Calculated properties

Crystal & Symmetry & System & Method & Remark & Result \\
\hline
CaMg2NBi & P4/mmm & - & mTASK & - & hole effective mass (harmonic mean over directions) 0.165 m_0; median of the energy distribution of optical transitions 4.662 eV \\
NiScGaO4 & Imma & - & r2SCAN+U & - & energy separation to the next valence band of the same spin 0.29 eV \\
platinum gold fluoride PtAu$_2$F$_6$ & P2$_1$/c & - & r2SCAN + spin-orbit coupling & The undoped crystal's own electrons and holes change the coefficient by 10 μV/K or more up to 10¹⁹ per cm³ at 600 K and up to 10²⁰ at 900 K, and the second set's often at heavier doping and lower temperature too. Those values hang on the gap, and on giving electrons and holes the same relaxation time. r2SCAN usually makes a gap too narrow. HSE06 gives these bands a gap of 1.52 eV & thermopower S (undoped, best-conducting direction, 300 K) 255 uV/K; thermopower S (undoped, best-conducting direction, 600 K) 173 uV/K; thermopower S (undoped, best-conducting direction, 900 K) 149 uV/K; S (undoped, second-best conducting axis, 300 K) -516 uV/K; S (undoped, second-best conducting axis, 600 K) -489 uV/K; S (undoped, second-best conducting axis, 900 K) -407 uV/K \\
BiN$_3$S$_4$Cl$_4$ & P$\bar{1}$ & - & r2SCAN+rVV10 shifted to the HSE06 gap & - & threshold energy for direct absorption of 1 per micrometer 3.04 eV; theoretical blueshift of the absorption onset from the bandgap 0.07 eV; threshold energy for direct absorption of 10 per micrometer 3.47 eV; coefficient of direct absorption for 589 nm light 0.00 per μm; ideal solar cell efficiency η (thickness L = 0.5 μm, direct absorption) 3.3 % \\
Hf2Pd on c-BN(110) & - & - & r2SCAN & - & interfacial energy σ 2.32 J/m2 \\
intermetallic NaLi$_5$Sn$_4$ & R3m & - & r2SCAN & - & distance between nearest lithium atoms 2.61 Å; minimum Li–Sn interatomic distance 2.76 Å; distance between nearest tin atoms 2.80 Å; minimum Na–Li interatomic distance 2.87 Å \\
KRuO3 & R-3 & +3% biaxial strain in the (0001) plane & r2SCAN & - & strain perpendicular to the (0001) plane -1.639 % \\
AuCu4 & I4/mmm & - & r2SCAN & - & lowest zone-center optical phonon frequency (negative if imaginary) 103.4 cm⁻¹ \\
SrAg$_2$P$_4$O$_{12}$ & P4/nbm & T/K = 600 & r2SCAN & - & median phonon mean free path for heat conduction 1.7 nm; median heat-carrier speed 1.9 km/s; median lifetime of heat-carrying phonons 0.96 ps \\
luzonite-type InGa$_3$P$_4$ & - & - & r2SCAN & - & mass density 4.31 g/cm^3; energy above the lowest-energy combination of other phases 25 meV atom⁻¹; E$_{coh}$ 3.52 eV/atom \\
Rb3LuSb2O6 & P-3m1 & - & r2SCAN & - & ΔE$_f$ -2.14 eV/atom \\
Ag3SiF7 & Cm & electrons & HSE06 + spin-orbit coupling & - & thermopower at 900 K for a doping level of 1e+18 cm⁻³ -574 uV/K; thermopower at 900 K for a doping level of 1e+19 cm⁻³ -376 uV/K; thermopower at 900 K for a doping level of 1e+20 cm⁻³ -189 uV/K \\
Sc2SnO5 & Amm2 & - & r2SCAN & - & magnetic moment 0.00 μB/atom \\
Ba2ScO3F & I4mm & S on F's site, in the growth that favours it most & r2SCAN with HSE06 band edges & - & formation energy at the VBM for charge state -1 3.80 eV \\
AgCuHgGeS4 & I-4 & - & r2SCAN & - & dE_g/dP 39.1 meV/GPa; theoretical derivative of the band gap with respect to ln V -2.68 eV; theoretical logarithmic volume derivative of the minimum direct bandgap -2.68 eV; bulk modulus (K) 68.6 GPa \\
intermetallic MnCuGa & P6$_3$/mmc & - & SevenNet-l3i5 (machine-learned potential) & - & ΔE$_f$ -0.08 eV/atom \\
cadmium zinc aluminum oxide CdZnAl$_4$O$_8$ & R3m & - & N12-SX & - & theoretical electronic band gap 4.47 eV \\
HfSiO$_4$ (101) [I4$_1$/amd] with an As (0001) [R$\bar{3}$m] overlayer & - & - & r2SCAN+rVV10 & - & smallest cross-interface atomic separation 2.91 Å; interfacial dipole energy -0.09 eV \\
intermetallic Ti$_3$Rh$_2$Pt & P4/mmm & - & SOGGA11 & - & lowest zone-center optical phonon frequency (negative if imaginary) 60.12 cm⁻¹ \\
KSbF$_6$ (001) surface & Fm$\bar{3}$m & 9.0-Å-thick slab & r2SCAN & - & theoretical electronic band gap 6.29 eV \\
InAl3P4 & Pmm2 & - & TM & - & V/N 21.4 Å³/atom \\
2H-InAs & - & shear strain of +4.5% between the [0001] and [1$\bar{1}$00] directions & r2SCAN0 & - & E(ε) − E(0) 4.921 meV atom⁻¹; shear stress 1.272 GPa \\
intermetallic Pd$_5$AuSn$_3$ & P6$_3$/mcm & - & r2SCAN & - & incompressibility 141 GPa \\
barium rhodium niobium oxide BaRhNbO$_6$ & C2 & - & r2SCAN & - & m$_h$ at 7° to [001] 11 m_0; valence-band hole effective mass at an angle of 7° to the reciprocal axis a* 20 m_0; m$_h$* (∥ b) 28 m_0 \\